Simulation summary

With r2SCAN, we obtain for Sc2Rh4Pt2B (space group I4/mmm) a η of the EFG at B of 0.00, a modulus of the boron nuclear quadrupole coupling e²Qq/h of 0.151 MHz and a max. NQR freq. (B) of 0.076 MHz.

With r2SCAN, we obtain for SnIrRhHf (space group I4̄m2) a η of the EFG at Hf of 0.00, an EFG Vzz (Rh) of -5.33 ×10²¹ V/m² and a η of the EFG at Rh of 0.00.